Compound; Symmetry; Theory; Theoretical density [g/cm^3]; Decomposition energy ΔE_d (compound minus competing phases) [meV atom⁻¹]; E_coh [eV per atom]; Electronic density of states at the Fermi level N(E_F) [per eV per atom]
Nb1 Te4 Zr1; C2/m; r2SCAN+rVV10; 6.66; 47; 4.52; 0.53